First-principles data

We ran GGA-PBEsol on Ti2In (Cmcm) and found that its unit cell volume is 213.8 Å³, its number of formula units Z is 4 and its volume per atom is 17.81 Å³.

We ran r2SCAN meta-GGA on MoBa$_2$O$_5$ (P2$_1$2$_1$2$_1$) and found that its unit cell volume (32 atoms) is 493.8 Å³.